Compound & Symmetry & Theory & α$_{dir}$(589 nm) [per μm] & Maximum theoretical PV efficiency for a 0.5-micrometer-thick absorber (direct absorption only) [%] \\
\hline
breathing pyrochlore CuInCr$_4$S$_8$ & - & r2SCAN shifted to the HSE06 gap & 2.7 & 24.9 \\
NbVF$_6$ & #225 & r2SCAN+U shifted to the HSE06 gap & 0.00 & 5.5 \\
Rb$_2$LiYbCl$_6$ & #225 & r2SCAN+rVV10 shifted to the HSE06 gap & 0.00 & 1.0 \\
half-Heusler LiAlGe & - & r2SCAN shifted to the HSE06 gap & 0.00 & 1.3 \\
K2CuRhCl6 & Fm-3m & r2SCAN shifted to the HSE06 gap & 0.00 & 8.9 \\
vacancy-ordered double perovskite Rb2PdBr6 & Fm-3m & r2SCAN+rVV10 shifted to the HSE06 gap & 9.1 & 15.1 \\
half-Heusler DyNiSb & - & r2SCAN shifted to the HSE06 gap & 46 & 4.5 \\
RbI$_2$ & #139 & r2SCAN+rVV10 shifted to the HSE06 gap & 0.00 & 19.4 \\
cubic antiperovskite Sr$_3$AsN & - & r2SCAN+rVV10 shifted to the HSE06 gap & 3.6 & 27.5 \\